{"formula": "WMo2Te6", "sg": "Cm", "xc": "derived from a calculation of effective masses (r2SCAN on HSE06+D3's structure, without spin-orbit coupling)", "mean intralayer effective mass of holes with the r²SCAN functional [m_e]": 1.18}
{"formula": "orthorhombic PbSnI4", "sg": "Pmm2", "xc": "derived from a calculation of effective masses (r2SCAN on HSE06+D3's structure, without spin-orbit coupling)", "mean intralayer effective mass of holes with the r²SCAN functional [m_e]": 0.49}